| Compound | Space group | Method | Result |
|---|---|---|---|
| triclinic Li₂PbPuCl₈ | P1̄ | r²SCAN+rVV10 | site-projected magnetic moment of Pu 3.85 Bohr magnetons |
| orthorhombic BaEu₂Mn₂O₇ | Cmcm | r²SCAN+U | site-projected magnetic moment of Eu 6.19 Bohr magnetons; site-projected magnetic moment of Mn 3.27 Bohr magnetons |
| tetragonal LiV₂F₆ | P4₂/mnm | r²SCAN+U | site-projected magnetic moment of V 1.92 Bohr magnetons |
| orthorhombic Ti₅CrCo₆ | Cmmm | DFT-r2SCAN | site-projected magnetic moment of Cr 2.74 Bohr magnetons |
| hexagonal neptunium tribromide | P6₃/m | r²SCAN+U | site-projected magnetic moment of Np 3.84 Bohr magnetons |
| tetragonal SrPd₂F₁₁ | I4/mcm | DFT-r2SCAN | site-projected magnetic moment of Pd 0.18 Bohr magnetons |
| Na3Ba2EuBiSb2 | Amm2 | r²SCAN+rVV10 | site-projected magnetic moment of Eu 6.96 Bohr magnetons; site-projected magnetic moment of Sb -0.03 Bohr magnetons |
| rhombohedral Cu₂Cr₃TiS₈ | R3̄m | DFT-r2SCAN | site-projected magnetic moment of Cu -0.12 Bohr magnetons; site-projected magnetic moment of Cr 2.70 Bohr magnetons; site-projected magnetic moment of Ti 0.06 Bohr magnetons |
| rhombohedral NaPb₂PuO₆ | R3 | r²SCAN+U | site-projected magnetic moment of Pu 1.27 Bohr magnetons |
| hexagonal TiCo₂ | P6₃/mmc | DFT-r2SCAN | site-projected magnetic moment of Ti -0.78 Bohr magnetons |
| Y6CuSb2 | P-62m | r²SCAN+rVV10 | site-projected magnetic moment of Cu 0.07 Bohr magnetons |
| Cs3VBr6 | R-3c | r²SCAN+U+rVV10 | site-projected magnetic moment of V 1.86 Bohr magnetons |
| monoclinic Sr₂YIrO₆ | P2₁/c | DFT-r2SCAN | site-projected magnetic moment of Ir 0.86 Bohr magnetons |
| VMoFe2 | P4/mmm | DFT-r2SCAN | site-projected magnetic moment of V -1.30 Bohr magnetons; site-projected magnetic moment of Mo -0.09 Bohr magnetons; site-projected magnetic moment of Fe 2.59 Bohr magnetons |
| tetragonal MnIrZn₂ | I4/mmm | DFT-r2SCAN | site-projected magnetic moment of Mn 3.90 Bohr magnetons; site-projected magnetic moment of Ir 0.32 Bohr magnetons |
| Rb4CeAc3S8 | R-3m | r²SCAN+rVV10 | site-projected magnetic moment of Ce 1.00 Bohr magnetons |
| cubic KMg₄Mn₆O₁₅ | Im3̄m | r²SCAN+U | site-projected magnetic moment of Mn 3.09 Bohr magnetons |
| Na3CeY2Se6 | C2/m | r²SCAN+rVV10 | site-projected magnetic moment of Ce 1.01 Bohr magnetons |
| Tl2AgCuBr5 | Cmc21 | r²SCAN+U+rVV10 | site-projected magnetic moment of Ag 0.03 Bohr magnetons; site-projected magnetic moment of Cu 0.18 Bohr magnetons |
| rhombohedral Hf₂Co₃Ir | R3̄m | DFT-r2SCAN | site-projected magnetic moment of Hf -0.17 Bohr magnetons; site-projected magnetic moment of Co 1.65 Bohr magnetons |
| orthorhombic Y₆NiPt | Pmc2₁ | DFT-r2SCAN | site-projected magnetic moment of Ni 0.08 Bohr magnetons; site-projected magnetic moment of Pt 0.04 Bohr magnetons |
| cubic Ba₂NiSbO₆ | Fm3̄m | r²SCAN+U | site-projected magnetic moment of Ni 1.52 Bohr magnetons; site-projected magnetic moment of O -0.10 Bohr magnetons |
| triclinic C₂₀H₂₂Cl₂CuN₂O₂ | P1̄ | r²SCAN+rVV10 | site-projected magnetic moment of N 0.05 Bohr magnetons; site-projected magnetic moment of Cu 0.62 Bohr magnetons; site-projected magnetic moment of O 0.07 Bohr magnetons |
| orthorhombic Fe₂Co₅Si | Pbam | DFT-r2SCAN | site-projected magnetic moment of Fe 2.97 Bohr magnetons; site-projected magnetic moment of Si -0.08 Bohr magnetons |